First-principles data

| Compound | Space group | Case | Theory | Result |
|---|---|---|---|---|
| ZrSnS3 | Pnma | In on Sn's site | r²SCAN+rVV10 with HSE06 band edges | unpaired electrons (charge +1) 0.00; unpaired electrons (charge 0) 1; unpaired electrons (charge -1) 0.00 |
| orthorhombic Al5 Ga1 Pd6 | No. 71 | - | r2SCAN | interband ε2 (0.5 eV) 7.7; interband ε2 (0.75 eV) 2.3; interband ε2 (1 eV) 1.1; interband ε2 (1.25 eV) 0.66; interband ε2 (1.5 eV) 0.50; interband ε2 (2 eV) 0.83 |